DFT results

At the PBEsol+DMFT level, Co3Ti in I4/mmm, #139 shows a γel of 26.460 mJ/(mol K²).